{"compound": "cesium rubidium palladium fluoride CsRb2PdF5", "space_group": "P4/mbm", "method": "r2SCAN", "rms vibrational amplitude of cesium in the c direction at 298 K [angstrom]": 0.182, "√⟨u_⊥c²⟩ of Cs at 298 K [angstrom]": 0.149, "rms vibrational amplitude of rubidium in the c direction at 298 K [angstrom]": 0.135, "√⟨u_⊥c²⟩ of Rb at 298 K [angstrom]": 0.127, "rms vibrational amplitude of palladium in the c direction at 298 K [angstrom]": 0.106, "√⟨u_⊥c²⟩ of Pd at 298 K [angstrom]": 0.115}
{"compound": "cobalt gallium aluminum oxide CoGaAlO4", "space_group": "P41", "method": "r2SCAN+U", "rms vibrational amplitude of oxygen in the c direction at 298 K [angstrom]": 0.066, "√⟨u_⊥c²⟩ of O at 298 K [angstrom]": 0.064}
{"compound": "Ba3DyRu2O9", "space_group": "P63/mmc", "method": "r2SCAN", "rms vibrational amplitude of barium in the c direction at 298 K [angstrom]": 0.101, "√⟨u_⊥c²⟩ of Ba at 298 K [angstrom]": 0.088, "rms vibrational amplitude of dysprosium in the c direction at 298 K [angstrom]": 0.058, "√⟨u_⊥c²⟩ of Dy at 298 K [angstrom]": 0.062, "rms vibrational amplitude of ruthenium in the c direction at 298 K [angstrom]": 0.057, "√⟨u_⊥c²⟩ of Ru at 298 K [angstrom]": 0.058}
{"compound": "Pb2UTeO8", "space_group": "P21/c", "method": "r2SCAN", "√⟨u_a²⟩ of Te at 298 K [angstrom]": 0.071, "square root of the b-axis mean-square displacement of Te at 298 K [angstrom]": 0.063, "rms vibrational amplitude of tellurium in the c direction at 298 K [angstrom]": 0.064, "√⟨u_a²⟩ of O at 298 K [angstrom]": 0.095, "square root of the b-axis mean-square displacement of O at 298 K [angstrom]": 0.098, "rms vibrational amplitude of oxygen in the c direction at 298 K [angstrom]": 0.100}
{"compound": "barium calcium telluride BaCa5Te6", "space_group": "C2/m", "method": "r2SCAN+rVV10", "√⟨u_a²⟩ of Ba at 298 K [angstrom]": 0.105, "square root of the b-axis mean-square displacement of Ba at 298 K [angstrom]": 0.105, "rms vibrational amplitude of barium in the c direction at 298 K [angstrom]": 0.104, "√⟨u_a²⟩ of Ca at 298 K [angstrom]": 0.115, "square root of the b-axis mean-square displacement of Ca at 298 K [angstrom]": 0.114, "rms vibrational amplitude of calcium in the c direction at 298 K [angstrom]": 0.114}
{"compound": "Ca3SF3", "space_group": "R-3", "method": "r2SCAN", "rms vibrational amplitude of calcium in the c direction at 298 K [angstrom]": 0.088, "√⟨u_⊥c²⟩ of Ca at 298 K [angstrom]": 0.091, "rms vibrational amplitude of sulfur in the c direction at 298 K [angstrom]": 0.084, "√⟨u_⊥c²⟩ of S at 298 K [angstrom]": 0.087, "rms vibrational amplitude of fluorine in the c direction at 298 K [angstrom]": 0.097, "√⟨u_⊥c²⟩ of F at 298 K [angstrom]": 0.108}
{"compound": "terbium osmium iodide Tb6OsI10", "space_group": "P-1", "method": "r2SCAN+rVV10", "√⟨u_a²⟩ of I at 298 K [angstrom]": 0.142, "square root of the b-axis mean-square displacement of I at 298 K [angstrom]": 0.138, "rms vibrational amplitude of iodine in the c direction at 298 K [angstrom]": 0.137}
{"compound": "SrGa2P2", "space_group": "P63/mmc", "method": "r2SCAN", "rms vibrational amplitude of strontium in the c direction at 298 K [angstrom]": 0.097, "√⟨u_⊥c²⟩ of Sr at 298 K [angstrom]": 0.085, "rms vibrational amplitude of gallium in the c direction at 298 K [angstrom]": 0.084, "√⟨u_⊥c²⟩ of Ga at 298 K [angstrom]": 0.090, "rms vibrational amplitude of phosphorus in the c direction at 298 K [angstrom]": 0.086, "√⟨u_⊥c²⟩ of P at 298 K [angstrom]": 0.080}
{"compound": "Ag3TaSe2S2", "space_group": "Cmm2", "method": "r2SCAN+rVV10", "√⟨u_a²⟩ of Se at 298 K [angstrom]": 0.138, "square root of the b-axis mean-square displacement of Se at 298 K [angstrom]": 0.163, "rms vibrational amplitude of selenium in the c direction at 298 K [angstrom]": 0.154, "√⟨u_a²⟩ of S at 298 K [angstrom]": 0.161, "square root of the b-axis mean-square displacement of S at 298 K [angstrom]": 0.134, "rms vibrational amplitude of sulfur in the c direction at 298 K [angstrom]": 0.148}
{"compound": "magnesium iridium silicide MgIr3Si7", "space_group": "R-3c", "method": "r2SCAN", "rms vibrational amplitude of magnesium in the c direction at 298 K [angstrom]": 0.099, "√⟨u_⊥c²⟩ of Mg at 298 K [angstrom]": 0.126, "rms vibrational amplitude of iridium in the c direction at 298 K [angstrom]": 0.053, "√⟨u_⊥c²⟩ of Ir at 298 K [angstrom]": 0.054, "rms vibrational amplitude of silicon in the c direction at 298 K [angstrom]": 0.070, "√⟨u_⊥c²⟩ of Si at 298 K [angstrom]": 0.070}
{"compound": "linarite (PbCu(SO4)(OH)2)", "method": "r2SCAN+rVV10", "√⟨u_a²⟩ of O at 298 K [angstrom]": 0.125, "square root of the b-axis mean-square displacement of O at 298 K [angstrom]": 0.127, "rms vibrational amplitude of oxygen in the c direction at 298 K [angstrom]": 0.119}
{"compound": "MgFeTi4O10", "space_group": "Amm2", "method": "r2SCAN+U", "√⟨u_a²⟩ of Mg at 298 K [angstrom]": 0.070, "square root of the b-axis mean-square displacement of Mg at 298 K [angstrom]": 0.075, "rms vibrational amplitude of magnesium in the c direction at 298 K [angstrom]": 0.075, "√⟨u_a²⟩ of Fe at 298 K [angstrom]": 0.072, "square root of the b-axis mean-square displacement of Fe at 298 K [angstrom]": 0.084, "rms vibrational amplitude of iron in the c direction at 298 K [angstrom]": 0.072}
{"compound": "rubidium palladium sulfide Rb2Pd3S4", "space_group": "Fddd", "method": "r2SCAN", "√⟨u_a²⟩ of S at 298 K [angstrom]": 0.131, "square root of the b-axis mean-square displacement of S at 298 K [angstrom]": 0.135, "rms vibrational amplitude of sulfur in the c direction at 298 K [angstrom]": 0.145}
{"compound": "FeAsS", "space_group": "P21/c", "method": "r2SCAN", "√⟨u_a²⟩ of S at 298 K [angstrom]": 0.057, "square root of the b-axis mean-square displacement of S at 298 K [angstrom]": 0.056, "rms vibrational amplitude of sulfur in the c direction at 298 K [angstrom]": 0.055}
{"compound": "BaSr5Te6", "space_group": "C2/m", "method": "r2SCAN+rVV10", "√⟨u_a²⟩ of Te at 298 K [angstrom]": 0.108, "square root of the b-axis mean-square displacement of Te at 298 K [angstrom]": 0.108, "rms vibrational amplitude of tellurium in the c direction at 298 K [angstrom]": 0.108}
{"compound": "copper aluminum chloride CuAl2Cl8", "space_group": "P21/c", "method": "r2SCAN+rVV10", "√⟨u_a²⟩ of Cu at 298 K [angstrom]": 0.171, "square root of the b-axis mean-square displacement of Cu at 298 K [angstrom]": 0.184, "rms vibrational amplitude of copper in the c direction at 298 K [angstrom]": 0.175, "√⟨u_a²⟩ of Al at 298 K [angstrom]": 0.166, "square root of the b-axis mean-square displacement of Al at 298 K [angstrom]": 0.164, "rms vibrational amplitude of aluminum in the c direction at 298 K [angstrom]": 0.144}